Within HSE06 + SOC, GaP0.125Sb0.875/InP on InP(001) is found to have a conduction band offset Ec(InP) − Ec(GaP0.125Sb0.875) of -0.502 eV, a valence band offset Ev(GaP0.125Sb0.875) − Ev(InP) of 1.112 eV, a theoretical energy gap of GaP0.125Sb0.875 of 0.773 eV and a theoretical energy gap of InP of 1.384 eV.
MgSe0.75Te0.25/GaSb on GaSb(110) was studied in HSE06 + SOC (remark: this method failed a lab check: barrier for electrons), where its conduction band offset Ec(GaSb) − Ec(MgSe0.75Te0.25) equals -0.243 eV.
InSb/In0.75Al0.25Sb on InAs0.3125Sb0.6875(001) was studied in HSE06 + SOC, where its conduction band offset Ec(In0.75Al0.25Sb) − Ec(InSb) equals 0.279 eV, its valence band offset Ev(InSb) − Ev(In0.75Al0.25Sb) equals 0.163 eV, its theoretical energy gap of InSb equals 0.111 eV and its theoretical energy gap of In0.75Al0.25Sb equals 0.552 eV.
the In0.9375Ga0.0625As0.1875P0.8125/InP heterojunction, (001) orientation, at the in-plane lattice constant of InP was studied in HSE06 + SOC, where its conduction band offset Ec(InP) − Ec(In0.9375Ga0.0625As0.1875P0.8125) equals 0.081 eV, its valence band offset Ev(In0.9375Ga0.0625As0.1875P0.8125) − Ev(InP) equals 0.111 eV, its theoretical energy gap of In0.9375Ga0.0625As0.1875P0.8125 equals 1.192 eV and its theoretical energy gap of InP equals 1.384 eV.
Within HSE06 + SOC, the Ge0.5625Si0.4375/Ge0.09375Si0.90625 heterojunction, (001) orientation, at the in-plane lattice constant of Si0.5Ge0.5 is found to have a conduction band offset Ec(Si0.90625Ge0.09375) − Ec(Si0.4375Ge0.5625) of -0.430 eV, a valence band offset Ev(Si0.4375Ge0.5625) − Ev(Si0.90625Ge0.09375) of 0.284 eV, a theoretical energy gap of Ge0.5625Si0.4375 of 0.966 eV and a theoretical energy gap of Ge0.09375Si0.90625 of 0.819 eV.
Within a dielectric-dependent hybrid + SOC, the β-Ga1.75Al0.25O3/β-Ga1.25Al0.75O3 heterojunction, (−201) orientation, at the in-plane lattice constant of β-Ga1.75Al0.25O3 is found to have a conduction band offset Ec(β-Ga1.25Al0.75O3) − Ec(β-Ga1.75Al0.25O3) of 0.407 eV, a theoretical energy gap of β-Ga1.75Al0.25O3 of 5.306 eV and a theoretical energy gap of β-Ga1.25Al0.75O3 of 5.817 eV.
Within HSE06 + SOC, the Ga0.75In0.25As/Al0.4375In0.5625P heterojunction, (001) orientation, at the in-plane lattice constant of Al0.4375In0.5625P is found to have a conduction band offset Ec(In0.5625Al0.4375P) − Ec(In0.25Ga0.75As) of 0.494 eV, a valence band offset Ev(In0.25Ga0.75As) − Ev(In0.5625Al0.4375P) of 0.775 eV, a theoretical energy gap of Ga0.75In0.25As of 0.917 eV and a theoretical energy gap of Al0.4375In0.5625P of 2.19 eV.
Within HSE06 + SOC, the In0.375Ga0.625As0.3125Sb0.6875/In0.25Al0.75As0.75Sb0.25 heterojunction, (001) orientation, at the in-plane lattice constant of In0.625Al0.375As is found to have a conduction band offset Ec(In0.25Al0.75As0.75Sb0.25) − Ec(In0.375Ga0.625As0.3125Sb0.6875) of 0.410 eV, a valence band offset Ev(In0.375Ga0.625As0.3125Sb0.6875) − Ev(In0.25Al0.75As0.75Sb0.25) of 0.749 eV, a theoretical energy gap of In0.375Ga0.625As0.3125Sb0.6875 of 0.371 eV and a theoretical energy gap of In0.25Al0.75As0.75Sb0.25 of 1.53 eV.
Within HSE06 + SOC, the CdSe0.25S0.75/CdS heterojunction, (001) orientation, at the in-plane lattice constant of CdS is found to have a conduction band offset Ec(CdS) − Ec(CdS0.75Se0.25) of 0.0412 eV, a valence band offset Ev(CdS0.75Se0.25) − Ev(CdS) of 0.227 eV, a theoretical energy gap of CdSe0.25S0.75 of 1.84 eV and a theoretical energy gap of CdS of 2.11 eV.
Within HSE06 + SOC, the In0.0625Al0.9375As0.9375P0.0625/Ga0.4375Al0.5625As heterojunction, (110) orientation, at the in-plane lattice constant of Ga0.4375Al0.5625As is found to have a conduction band offset Ec(Al0.5625Ga0.4375As) − Ec(In0.0625Al0.9375As0.9375P0.0625) of 0.226 eV, a valence band offset Ev(In0.0625Al0.9375As0.9375P0.0625) − Ev(Al0.5625Ga0.4375As) of -0.197 eV, a theoretical energy gap of In0.0625Al0.9375As0.9375P0.0625 of 1.928 eV and a theoretical energy gap of Ga0.4375Al0.5625As of 1.957 eV.
the GaSb0.4375As0.5625/Ga0.625In0.375As heterojunction, (110) orientation, at the in-plane lattice constant of InP was studied in HSE06 + SOC, where its conduction band offset Ec(In0.375Ga0.625As) − Ec(GaAs0.5625Sb0.4375) equals -0.399 eV, its valence band offset Ev(GaAs0.5625Sb0.4375) − Ev(In0.375Ga0.625As) equals 0.322 eV, its theoretical energy gap of GaSb0.4375As0.5625 equals 0.653 eV and its theoretical energy gap of Ga0.625In0.375As equals 0.575 eV.
Within HSE06 + SOC, the In0.5Ga0.5As0.0625Sb0.9375/Al0.9375In0.0625Sb heterojunction, (001) orientation, at the in-plane lattice constant of In0.125Al0.875Sb is found to have a conduction band offset Ec(In0.0625Al0.9375Sb) − Ec(In0.5Ga0.5As0.0625Sb0.9375) of 0.777 eV, a valence band offset Ev(In0.5Ga0.5As0.0625Sb0.9375) − Ev(In0.0625Al0.9375Sb) of 0.458 eV, a theoretical energy gap of In0.5Ga0.5As0.0625Sb0.9375 of 0.239 eV and a theoretical energy gap of Al0.9375In0.0625Sb of 1.47 eV.
the GaAs/Hg0.375Zn0.625S0.6875Se0.25Te0.0625 heterojunction, (110) orientation, at the in-plane lattice constant of Ge was studied in HSE06 + SOC (remark: this method failed a lab check: barrier for electrons), where its conduction band offset Ec(Hg0.375Zn0.625S0.6875Se0.25Te0.0625) − Ec(GaAs) equals -0.501 eV.
Within HSE06 + SOC, the GaSb0.125As0.875/In0.5Al0.25Ga0.25P heterojunction, (001) orientation, at the in-plane lattice constant of GaAs is found to have a conduction band offset Ec(In0.5Al0.25Ga0.25P) − Ec(GaAs0.875Sb0.125) of 0.336 eV, a valence band offset Ev(GaAs0.875Sb0.125) − Ev(In0.5Al0.25Ga0.25P) of 0.809 eV, a theoretical energy gap of GaSb0.125As0.875 of 1.06 eV and a theoretical energy gap of In0.5Al0.25Ga0.25P of 2.20 eV.
Si/Si0.03125Ge0.96875 on Si0.28125Ge0.71875(001) was studied in HSE06 + SOC, where its conduction band offset Ec(Si0.03125Ge0.96875) − Ec(Si) equals 0.726 eV, its valence band offset Ev(Si) − Ev(Si0.03125Ge0.96875) equals -0.635 eV, its theoretical energy gap of Si equals 0.648 eV and its theoretical energy gap of Si0.03125Ge0.96875 equals 0.740 eV.
the KNbO3/LaSc0.75Al0.25O3 heterojunction, (001) orientation, at the in-plane lattice constant of KNbO3 was studied in a dielectric-dependent hybrid + SOC (remark: this method failed a lab check: barrier for electrons), where its conduction band offset Ec(LaAl0.25Sc0.75O3) − Ec(KNbO3) equals 3.287 eV.
the Ge0.5Si0.5/Sn0.0625Si0.9375 heterojunction, (001) orientation, at the in-plane lattice constant of Si0.75Ge0.25 was studied in HSE06 + SOC, where its conduction band offset Ec(Si0.9375Sn0.0625) − Ec(Si0.5Ge0.5) equals -0.202 eV, its valence band offset Ev(Si0.5Ge0.5) − Ev(Si0.9375Sn0.0625) equals 0.267 eV, its theoretical energy gap of Ge0.5Si0.5 equals 0.902 eV and its theoretical energy gap of Sn0.0625Si0.9375 equals 0.967 eV.
the Ga0.8125Al0.1875N/In0.125Al0.375Ga0.5N heterojunction, (0001) orientation, at the in-plane lattice constant of Ga0.8125Al0.1875N was studied in HSE06 + SOC, where its conduction band offset Ec(In0.125Al0.375Ga0.5N) − Ec(Al0.1875Ga0.8125N) equals -0.176 eV and its theoretical energy gap of Ga0.8125Al0.1875N equals 3.60 eV.
the Ga0.375In0.625As/InP0.5625As0.4375 heterojunction, (001) orientation, at the in-plane lattice constant of In0.5Al0.5As was studied in HSE06 + SOC, where its conduction band offset Ec(InAs0.4375P0.5625) − Ec(In0.625Ga0.375As) equals 0.165 eV, its valence band offset Ev(In0.625Ga0.375As) − Ev(InAs0.4375P0.5625) equals 0.191 eV, its theoretical energy gap of Ga0.375In0.625As equals 0.540 eV and its theoretical energy gap of InP0.5625As0.4375 equals 0.895 eV.
Within HSE06 + SOC, the Si/Ge heterojunction, (001) orientation, at the in-plane lattice constant of Si is found to have a conduction band offset Ec(Ge) − Ec(Si) of 0.392 eV, a valence band offset Ev(Si) − Ev(Ge) of -1.06 eV, a theoretical energy gap of Si of 1.12 eV and a theoretical energy gap of Ge of 0.455 eV. When the interface of Si with Ge is measured, the conduction band offset is 0.15 eV (in size, electron affinity difference from n-n heterojunction barriers, current density) and the valence band offset is 0.83 eV (in size, film, Ge pseudomorphically strained on Si, X-ray photoelectron spectroscopy).
the Mg0.3125Hg0.6875S/Zn0.8125Mg0.1875S0.4375Te0.5625 heterojunction, (001) orientation, at the in-plane lattice constant of MgS0.875Te0.125 was studied in HSE06 + SOC, where its conduction band offset Ec(Zn0.8125Mg0.1875S0.4375Te0.5625) − Ec(Hg0.6875Mg0.3125S) equals 1.414 eV, its valence band offset Ev(Hg0.6875Mg0.3125S) − Ev(Zn0.8125Mg0.1875S0.4375Te0.5625) equals -0.690 eV, its theoretical energy gap of Mg0.3125Hg0.6875S equals 1.320 eV and its theoretical energy gap of Zn0.8125Mg0.1875S0.4375Te0.5625 equals 2.044 eV.
AgTa0.75Nb0.25O3/Sr0.5Ca0.5Hf0.25Sn0.75O3 on SrTiO3(001) was studied in a dielectric-dependent hybrid + SOC (remark: this method failed a lab check: barrier for electrons), where its conduction band offset Ec(Sr0.5Ca0.5Hf0.25Sn0.75O3) − Ec(AgTa0.75Nb0.25O3) equals 1.560 eV.
Within HSE06 + SOC, the Al0.25Ga0.75As0.75P0.25/Ga0.0625Al0.9375As heterojunction, (110) orientation, at the in-plane lattice constant of AlAs0.8125P0.1875 is found to have a conduction band offset Ec(Al0.9375Ga0.0625As) − Ec(Al0.25Ga0.75As0.75P0.25) of -0.200 eV, a valence band offset Ev(Al0.25Ga0.75As0.75P0.25) − Ev(Al0.9375Ga0.0625As) of 0.273 eV, a theoretical energy gap of Al0.25Ga0.75As0.75P0.25 of 1.85 eV and a theoretical energy gap of Ga0.0625Al0.9375As of 1.92 eV.
GaAs0.3125Sb0.6875/GaAs0.5Sb0.5 on InP(001) was studied in HSE06 + SOC, where its conduction band offset Ec(GaAs0.5Sb0.5) − Ec(GaAs0.3125Sb0.6875) equals -0.112 eV, its valence band offset Ev(GaAs0.3125Sb0.6875) − Ev(GaAs0.5Sb0.5) equals 0.201 eV, its theoretical energy gap of GaAs0.3125Sb0.6875 equals 0.652 eV and its theoretical energy gap of GaAs0.5Sb0.5 equals 0.741 eV.